With r2SCAN+rVV10 with HSE06 band edges, we obtain for a Zn_In center in copper magnesium indium telluride (CuMgInTe3) [Cm] a transition level ε(−/0) measured from the VBM of 0.23 eV and a transition level ε(−/0) measured down from the CBM of 1.19 eV.
With r2SCAN+rVV10 with HSE06 band edges, we obtain for a Si_i center in Ba2SiSe4 [P2_1/m] a transition level ε(2−/−) measured from the VBM of 2.62 eV and a transition level ε(2−/−) measured down from the CBM of 0.63 eV.
Calculations on an O_i center in scandium tungsten oxide (Sc6WO12) [R-3] with hybrid DFT (HSE06) yield a transition level ε(+/2+) measured from the VBM of 0.18 eV, a transition level ε(+/2+) measured down from the CBM of 4.48 eV, a transition level ε(0/+) measured from the VBM of 0.96 eV, a transition level ε(0/+) measured down from the CBM of 3.70 eV, a transition level ε(2−/0) measured from the VBM of 2.14 eV and a transition level ε(2−/0) measured down from the CBM of 2.52 eV.
Calculations on the Al_Sc-N_O associate in cubic scandium(III) oxide with DFT (r2SCAN) yield a transition level ε(0/2+) measured from the VBM of 1.24 eV and a transition level ε(−/0) measured from the VBM of 1.72 eV.
Calculations on Al on Be's site in Cu2BeSnSe4 [I-4] with r2SCAN with HSE06 band edges yield a transition level ε(0/+) measured from the VBM of 1.19 eV and a transition level ε(0/+) measured down from the CBM of 0.01 eV.
Calculations on W on Ta's site in amorphous Ta2O5 (mean over sites) with DFT (r2SCAN) (remark: the same calculation in HSE06 failed its lab check; a learned potential made the glass) yield a transition level ε(0/+) measured from the VBM of 3.03 eV, a transition level ε(−/0) measured from the VBM of 3.54 eV and a transition level ε(2−/−) measured from the VBM of 3.77 eV.
Calculations on O on N's site next to a vacancy of N in wurtzite AlN [P63mc] with hybrid DFT (HSE06) yield a transition level ε(+/2+) measured from the VBM of 3.48 eV, a transition level ε(+/2+) measured down from the CBM of 2.11 eV, a transition level ε(0/+) measured from the VBM of 3.91 eV, a transition level ε(0/+) measured down from the CBM of 1.69 eV, a transition level ε(−/0) measured from the VBM of 4.69 eV and a transition level ε(−/0) measured down from the CBM of 0.91 eV.
Calculations on the N_O-Vac_La associate in A-lanthanum(III) oxide with DFT (r2SCAN) (remark: the host may rearrange around N_O–v_La(0)) yield a transition level ε(0/+) measured from the VBM of 1.70 eV and a transition level ε(3−/0) measured from the VBM of 1.94 eV.
Calculations on a Vac_Ga center in ordered Ga0.125Al0.875N [Cm] with hybrid DFT (HSE06) yield a transition level ε(3−/2−) measured from the VBM of 2.94 eV and a transition level ε(3−/2−) measured down from the CBM of 2.29 eV.
Calculations on a Li_Sr center in Sr2MgTeO6 [C2/m] with DD-RSH-CAM yield a transition level ε(−/0) measured from the VBM of 1.91 eV and a transition level ε(−/0) measured down from the CBM of 4.48 eV.
Calculations on a H_i center in cubic perovskite potassium trifluoromagnesate with hybrid DFT (HSE06) (remark: further charges may be stable) yield a transition level ε(−/+) measured from the VBM of 6.61 eV and a transition level ε(−/+) measured down from the CBM of 3.00 eV.
With r2SCAN with HSE06 band edges, we obtain for a H_i center in yttrium scandium oxide (YSc3O6) [P2_1/m] a transition level ε(−/+) measured from the VBM of 3.48 eV and a transition level ε(−/+) measured down from the CBM of 0.79 eV.
Calculations on a Vac_Ge center in alpha-trigermanium tetranitride (crystallographic site 6c, frac. coords. [0.09, 0.83, 0.3]) with hybrid DFT (HSE06) yield a transition level ε(4−/2−) measured from the VBM of 3.07 eV and a transition level ε(4−/2−) measured down from the CBM of 0.73 eV.
Calculations on a Vac_O center in clinopyroxene CaMgGe2O6 (8f site, fractional coordinates 0.14, 0.26, 0.66) with r2SCAN with HSE06 band edges (remark: further charges may be stable) yield a transition level ε(0/2+) measured from the VBM of 2.53 eV and a transition level ε(0/2+) measured down from the CBM of 2.64 eV.
Calculations on a Vac_Ca center in CaAg2SiSe4 [I222] with r2SCAN+rVV10 with HSE06 band edges (remark: Its formation energy is below zero at every Fermi level, so either the crystal takes up this defect in bulk, or a competing phase that would limit it isn't listed) yield a transition level ε(−/0) measured from the VBM of 0.02 eV, a transition level ε(−/0) measured down from the CBM of 0.78 eV, a transition level ε(2−/−) measured from the VBM of 0.08 eV and a transition level ε(2−/−) measured down from the CBM of 0.73 eV.
Calculations on a Li_Ca center in baghdadite (Ca3ZrSi2O9) (Wyckoff 4e, x = 0.36, y = 0.08, z = 0.39) with r2SCAN with HSE06 band edges (remark: further charges may be stable) yield a transition level ε(−/0) measured from the VBM of 1.47 eV and a transition level ε(−/0) measured down from the CBM of 4.87 eV.
Calculations on a N_Se center in ordered ZnSe0.5S0.5 [R3m] with r2SCAN with HSE06 band edges yield a transition level ε(−/0) measured from the VBM of 0.10 eV and a transition level ε(−/0) measured down from the CBM of 2.51 eV.
With r2SCAN with HSE06 band edges, we obtain for a P_i center in β-trisilicon tetranitride [P6_3/m] a transition level ε(+/2+) measured from the VBM of 1.59 eV, a transition level ε(+/2+) measured down from the CBM of 4.18 eV, a transition level ε(0/+) measured from the VBM of 2.18 eV, a transition level ε(0/+) measured down from the CBM of 3.59 eV, a transition level ε(−/0) measured from the VBM of 3.21 eV and a transition level ε(−/0) measured down from the CBM of 2.56 eV.
Calculations on a Nb_W center in double perovskite strontium magnesium tungstate [I4/m] with hybrid DFT (HSE06) yield a transition level ε(−/+) measured from the VBM of 0.85 eV and a transition level ε(−/+) measured down from the CBM of 3.61 eV.
Calculations on Mn on Cu's site in La2Cu2O2TeS [P4mm] with hybrid DFT (HSE06) yield a transition level ε(0/+) measured from the VBM of 1.67 eV, a transition level ε(0/+) measured down from the CBM of 0.63 eV, a transition level ε(−/0) measured from the VBM of 2.20 eV and a transition level ε(−/0) measured down from the CBM of 0.10 eV.
With hybrid DFT (HSE06), we obtain for Al on Sn's site in In4Sn3O12 [P1] (site 1a at 0.4 0.69 0.86) a transition level ε(2+/3+) measured from the VBM of 0.80 eV, a transition level ε(2+/3+) measured down from the CBM of 1.94 eV, a transition level ε(+/2+) measured from the VBM of 0.91 eV, a transition level ε(+/2+) measured down from the CBM of 1.83 eV, a transition level ε(−/+) measured from the VBM of 1.41 eV and a transition level ε(−/+) measured down from the CBM of 1.34 eV.
With hybrid DFT (HSE06), we obtain for a Rb_Tm center in rubidium thulium oxide (RbTmO2) [R-3m] (remark: further charges may be stable; 4f levels left out) a transition level ε(2−/−) measured from the VBM of 1.23 eV and a transition level ε(2−/−) measured down from the CBM of 3.93 eV.
With hybrid DFT (HSE06), we obtain for the N_O-Vac_Y associate in bixbyite yttrium(III) oxide a transition level ε(3−/0) measured from the VBM of 3.25 eV and a transition level ε(3−/0) measured down from the CBM of 2.41 eV.
With r2SCAN+rVV10 with HSE06 band edges, we obtain for Al on Zn's site in Zn3BeTe4 [I-42m] (site 4d at 0 0.5 0.25) a transition level ε(−/+) measured from the VBM of 2.27 eV, a transition level ε(−/+) measured down from the CBM of 0.51 eV, a transition level ε(3−/−) measured from the VBM of 2.68 eV and a transition level ε(3−/−) measured down from the CBM of 0.11 eV.